Simulation summary

At the r2SCAN meta-GGA level, FeNi2Ga (space group P4/mmm) (remark: doubtful) shows an energy of formation of -0.21 eV/atom.
According to r2SCAN meta-GGA, Y2AuZn5 (space group Cmcm) has an energy of formation of -0.50 eV/atom.
According to r2SCAN with HSE06 band edges, Li on Mg's site in Mg6SeS5 (space group C2/m) (site 4i at 0.26 0 0.75) (remark: further charges may be stable) has a unpaired electrons (charge 0) of 1 and a unpaired electrons (charge -1) of 0.00.
According to HSE06 hybrid DFT, Li2MgH4 (space group P4_122) has a calculated least direct gap of 4.80 eV.
According to r2SCAN shifted to the HSE06 gap, LiLa2CuO2Te2 (space group P-4m2) has a refractive index at long wavelengths of 2.55, an electronic permittivity of 6.49, a refractive index at 589 nm of 2.73, a birefringence at long wavelengths of 0.053, a birefringence at 589 nm of 0.078 and an onset of direct absorption at 1 per μm of 2.81 eV.
According to r2SCAN meta-GGA, MoNiAs (space group P-62m) has an energy of formation of -0.20 eV/atom.
At the r2SCAN shifted to the HSE06 gap level, BaMgAsH (space group P3m1) shows a refractive index at 589 nm (across c) of 3.02 and a refractive index at 589 nm (along c) of 2.91.
At the r2SCAN+rVV10 level, NiTiTe2 (space group Pmna) shows a quadrupole coupling size (Ti) of 23.9 MHz and a highest NQR line (Ti) of 5.10 MHz.